Computed values

According to DFT (PBEsol), Ba4 Se3 Te1 (space group #221) has a birefringence n∥ − n⊥ relative to the optic axis of 0.000.
According to DFT (PBEsol), alpha-cesium chloride (at a pressure of 6 GPa) has a birefringence n∥ − n⊥ relative to the optic axis of 0.000.
According to DFT (PBEsol), Mg1 S3 Zn2 (space group #119) has a birefringence n∥ − n⊥ relative to the optic axis of -0.034.